Calculated properties

| Compound | Theory | Remark | Result |
|---|---|---|---|
| 1L InSe/Re(0001) interface | r2SCAN+rVV10 | the sheet didn't stay whole | unrelaxed work of separation 2.050 J/m²; spacing 2.317 Å; work function of the contact 5.029 eV |
| 1L ZrNCl/Al(110) interface | r2SCAN+rVV10 | - | unrelaxed work of separation 0.290 J/m²; spacing 3.218 Å; work function of the contact 4.010 eV; change of vacuum level on adding the sheet 0.717 eV |
| 1L arsenene/CoSi2(111) interface | r2SCAN+rVV10 | - | unrelaxed work of separation 0.634 J/m²; spacing 2.456 Å; work function of the contact 5.283 eV; change of vacuum level on adding the sheet -0.828 eV |
| 1L GaSe/ZrTe2 interface | r2SCAN+rVV10 | - | unrelaxed work of separation 0.222 J/m²; spacing 3.64 Å; work function of the contact 5.01 eV; change of vacuum level on adding the sheet -0.0957 eV |
| 1L antimonene/Ta(110) interface | r2SCAN+rVV10 | - | unrelaxed work of separation 1.72 J/m²; spacing 2.53 Å; work function of the contact 4.94 eV; change of vacuum level on adding the sheet -0.620 eV |
| 1L PbI2/Pt(100) interface | r2SCAN+rVV10 | the sheet didn't stay whole | unrelaxed work of separation 1.65 J/m²; spacing 2.36 Å; work function of the contact 5.80 eV; change of vacuum level on adding the sheet -0.768 eV |
| 1L GeS/Tl(0001) interface | r2SCAN+rVV10 | - | unrelaxed work of separation 0.480 J/m²; spacing 3.02 Å; work function of the contact 3.62 eV; change of vacuum level on adding the sheet 0.323 eV |
| 1L GeSe/NiSi2(110) interface | r2SCAN+rVV10 | - | unrelaxed work of separation 0.685 J/m²; spacing 2.942 Å; work function of the contact 4.993 eV; change of vacuum level on adding the sheet -0.505 eV |